Simulation summary

C16H8S4Se4 in P-1 by r2SCAN+rVV10 -> electron mass 16° off the [1−1−1] direction 1.4 m_e, electron mass 19° off the [111] direction 2.5 m_e, electron mass 16° off the [01−1] direction 6.3 m_e
Sr3Al2(SeO3)6 in R-3c by r²SCAN -> in-plane (ab) electron effective mass 1.4 m_e, effective electron mass in the c direction 2.4 m_e
CsAgNpSe3 in Cmcm by r2SCAN+rVV10 -> effective mass of electrons along the crystallographic a axis 2.8 m_e, effective electron mass in the c direction 3.3 m_e, electron effective mass along [010] 38 m_e
Na2Al2SnS6 in C2/m by r²SCAN -> electron effective mass along [010] 0.50 m_e, conduction-band effective mass 8° off the bc-plane normal 0.83 m_e, electron effective mass me* at 8° from c 2.6 m_e
BaThV2O8 in P-3m1 by r²SCAN -> in-plane (ab) electron effective mass 1.9 m_e, effective electron mass in the c direction 6.3 m_e
Sr11Os4O24 in C2/c by r²SCAN -> electron effective mass along [010] 8.0 m_e, conduction-band effective mass at 4° from the normal to the (001) plane 8.4 m_e, effective mass of electrons at an angle of 4° to the crystallographic a axis 13 m_e
Ba4Sn3MoO12 in I4/mmm by r2SCAN+U -> in-plane (ab) electron effective mass 8.1 m_e, effective electron mass in the c direction 23 m_e
C22H12Cl2N2O in P-1 by r2SCAN+rVV10 -> electron mass 7° off the [1−10] direction 2.5 m_e, electron mass 24° off the [11−1] direction 12 m_e, electron effective mass me* at 18° from c 15 m_e
In2GaBr3 in Immm by r2SCAN+rVV10 -> effective mass of electrons along the crystallographic a axis 0.24 m_e, effective electron mass in the c direction 0.33 m_e, electron effective mass along [010] 0.33 m_e
K3NaZn2Ge2 in Pm by r²SCAN -> electron effective mass along [010] 0.34 m_e, electron mass 13° off the [10−1] direction 0.89 m_e, electron mass 15° off the [101] direction 1.1 m_e
BaNi2Sn2O7 in I4/mmm by r2SCAN+U -> in-plane (ab) electron effective mass 0.29 m_e, effective electron mass in the c direction 0.38 m_e
AgCdF6 in P-1 by r²SCAN -> conduction-band effective mass at 16° from the normal to the (001) plane 3.1 m_e, electron effective mass at 13° from the b axis 4.4 m_e, conduction-band effective mass 8° off the bc-plane normal 30 m_e